Computed values

Compound & Space group & System & Theory & Surface energy [J/m2] \\
\hline
NbMoIr2(110) surface & Pmm2, No. 25 & - & r²SCAN & 2.83 \\
PtCu3(100) surface & P2/m, No. 10 & 4.2 Å thick film & EAM (force field) & 2.50 \\
Mn3Ir & P63/mmc & (0001) surface, 5.9 Å film & PET-MAD-S 1.6 (machine-learned potential) & 2.96 \\
NbRh & P4/mmm & (110) surface, 4.0 Å film & r²SCAN & 2.53 \\
InGaO3(0001) surface & R-3, No. 148 & 14.0 Å thick film & SevenNet-l3i5 (machine-learned potential) & 0.98 \\
NiBe & Pm-3m & (110) surface, no spin & GGA-PBE & 2.29 \\
PdCu3(110) surface & Fm-3m, No. 225 & - & GGA-PBE & 1.32 \\
LaIr2B2C & I4/mmm & (110) surface & r²SCAN & 1.72 \\